| formula | symmetry | system | functional | remark | result |
|---|---|---|---|---|---|
| monoclinic NaYMgWO$_6$ | P2$_1$, No. 4 | electrons | HSE06 + spin-orbit coupling | The electrons are so heavy that they may hop rather than move in bands, which the calculation assumes | Seebeck coefficient at room temperature and a carrier concentration of 1e+18 cm⁻³ -682 uV/K; Seebeck coefficient at room temperature and a carrier concentration of 1e+19 cm⁻³ -484 uV/K; Seebeck coefficient at room temperature and a carrier concentration of 1e+20 cm⁻³ -294 uV/K; Seebeck coefficient at room temperature and a carrier concentration of 1e+21 cm⁻³ -137 uV/K |
| weissbergite (thallium antimony sulfide) | - | - | r2SCAN+rVV10 | - | mean net atomic charge of Tl from Bader analysis 0.62 e; mean net atomic charge of Sb from Bader analysis 1.20 e; mean net atomic charge of S from Bader analysis -0.91 e |